Simulation summary

- monoclinic CsBiO2 (C2/c, monoclinic): DFT-r2SCAN electron effective mass 1.10 m_e